First-principles data

- Rb$_{3}$LaAc$_{2}$S$_{6}$ [#12]: r2SCAN+rVV10 number of 5f electrons per actinium atom in filled states 0.5, Ac 5f-band center vs. VBM (occupied states) -1.77 eV, number of 3p electrons per sulfur atom in filled states 4.9, S 3p-band center vs. VBM (occupied states) -0.81 eV
- RbSm(CO3)2 [C2/c]: r²SCAN number of 2p electrons per oxygen atom in filled states 4.8, O 2p-band center vs. VBM (occupied states) -2.97 eV
- Mn3Fe2Sn(PO4)6 [P1]: r2SCAN+U number of 5p electrons per tin atom in filled states 0.9, Sn 5p-band center vs. VBM (occupied states) -7.02 eV, number of 3p electrons per phosphorus atom in filled states 1.0, P 3p-band center vs. VBM (occupied states) -6.27 eV, number of 2p electrons per oxygen atom in filled states 5.1, O 2p-band center vs. VBM (occupied states) -4.08 eV
- FeNi$_{6}$Pt$_{2}$ [#12]: r²SCAN number of 3d electrons per iron atom in filled states 6.6, barycentre of the filled part of the Fe 3d band referenced to the Fermi energy -3.58 eV, number of 3d electrons per nickel atom in filled states 8.8, barycentre of the filled part of the Ni 3d band referenced to the Fermi energy -2.21 eV, number of 5d electrons per platinum atom in filled states 9.0, barycentre of the filled part of the Pt 5d band referenced to the Fermi energy -3.89 eV